{"compound": "Ca3LaGaSb4", "space_group": "Pca21", "method": "DFT (r2SCAN)", "atomic volume [A^3/atom]": 31}
{"compound": "MgPoO3", "space_group": "Pnma", "method": "DFT (r2SCAN)", "density-of-states mass of conduction electrons [m_e]": 1.8, "300 K effective density of conduction-band states NC [cm⁻³]": 6.3e+19, "spacing of the two lowest CBs [eV]": 0.00, "hole eff. mass [m_e]": 4.1, "valence band DOS mass [m_e]": 6.1, "effective density of states in the valence band at 300 K [cm⁻³]": 3.8e+20}
{"compound": "AlNbO4", "space_group": "F-43m", "method": "hybrid DFT (HSE06)", "calculated bandgap [eV]": 6.6}
{"compound": "USn", "space_group": "P63/mmc", "method": "PBEsol+SOC", "magnetic moment per atom [μB per atom]": 1.2}
{"compound": "Tl2BeBr4", "space_group": "P21/m", "method": "r2SCAN+rVV10", "calculated smallest same-k valence-to-conduction gap with SOC [eV]": 3.41}
{"compound": "Hf3S3Se2Te", "space_group": "P3m1", "system": "+2.25% biaxial strain in the (0001) plane", "method": "HSE06+D3(BJ)", "calculated minimum vertical band gap [eV]": 0.792}
{"compound": "Bi2TeO6", "space_group": "Aea2", "method": "BEEF-vdW", "calculated minimum vertical band gap [eV]": 1.597}
{"compound": "ordered Zr0.5Ti1.5CoSi", "space_group": "Pm", "method": "DFT (PBEsol)", "mean density of states in a window of roughly ±0.2 eV centred on EF [states/eV per atom]": 0.990}